Q: What does DFT (LDA) give for reidite (zirconium silicate) (#88) (+2.4% (001) biaxial strain)?
A: The lowest optical phonon at the zone centre (negative if imaginary) is 201.3 cm⁻¹.

Task: estimate the r²SCAN+D3(BJ)-ATM result for Ba3Hf2O7 (#139) (+1.5% (100) biaxial strain).
Answer: lowest optical phonon at the zone centre (negative if imaginary) 62.94 cm⁻¹, mean electronic relative permittivity 4.144 and long-wavelength refractive index (mean over directions) 2.036

Q: What does DFT-PBEsol give for Hg7S3Te4 (#44)?
A: The lowest optical phonon at the zone centre (negative if imaginary) is 15.04 cm⁻¹.

Task: estimate the DFT-PBEsol result for Ba2In2O5 (barium indate) (#12).
Answer: lowest optical phonon at the zone centre (negative if imaginary) 83.89 cm⁻¹

Q: What does PET-OMat-S+D3(BJ) (machine-learned potential) give for HfSn4S6Se4 (P3m1) (+1.5% biaxial strain in the (0001) plane)?
A: The lowest optical phonon at the zone centre (negative if imaginary) is 14.93 cm⁻¹.

Q: What does PET-OMat-S (machine-learned potential) give for CaYCuSi (F-43m)?
A: The lowest optical phonon at the zone centre (negative if imaginary) is 87.96 cm⁻¹.

Q: What does optPBE-vdW give for SiCl3 (R-3) (at 6 GPa)?
A: The lowest optical phonon at the zone centre (negative if imaginary) is 61.32 cm⁻¹.

Task: estimate the DFT-r2SCAN result for CdNa2SnTe4 (#82).
Answer: lowest optical phonon at the zone centre (negative if imaginary) 29.04 cm⁻¹, mean electronic relative permittivity 5.751 and long-wavelength refractive index (mean over directions) 2.398

Q: What does MACE-MPA-0 (machine-learned potential) give for CdNSc3 (#221)?
A: The lowest optical phonon at the zone centre (negative if imaginary) is 141.2 cm⁻¹.

Task: estimate the DFT-r2SCAN result for Cd2HgMgS4 (#6) (uniaxial strain ∥ [001]: +2.4%).
Answer: lowest optical phonon at the zone centre (negative if imaginary) 28.10 cm⁻¹, mean electronic relative permittivity 5.475 and long-wavelength refractive index (mean over directions) 2.340

Q: What does PET-MAD-S 1.6+D3(BJ) (machine-learned potential) give for AlBeGaTe4 (#82) (+0.8% (001) biaxial strain)?
A: The lowest optical phonon at the zone centre (negative if imaginary) is 74.05 cm⁻¹.

Task: estimate the SevenNet-l3i5 (machine-learned potential) result for Mo5Ti2 (#139).
Answer: lowest optical phonon at the zone centre (negative if imaginary) 70.21 cm⁻¹

Q: What does r²SCAN+D3(BJ) give for MgBr2 (magnesium bromide) (#166)?
A: The lowest optical phonon at the zone centre (negative if imaginary) is 95.45 cm⁻¹.

Task: estimate the DFT-PBEsol result for wurtzite cadmium telluride (#186) (at 4 GPa).
Answer: lowest optical phonon at the zone centre (negative if imaginary) 17.52 cm⁻¹

Task: estimate the DFT-r2SCAN result for H6IrKSr (#216).
Answer: lowest optical phonon at the zone centre (negative if imaginary) 112.8 cm⁻¹, mean electronic relative permittivity 3.320, long-wavelength refractive index (mean over directions) 1.822 and birefringence (extraordinary less ordinary index) 0.000

Task: estimate the DFT-r2SCAN result for WC-type niobium nitride (+2.4% [11-20]/[0001] shear strain).
Answer: lowest optical phonon at the zone centre (negative if imaginary) 497.0 cm⁻¹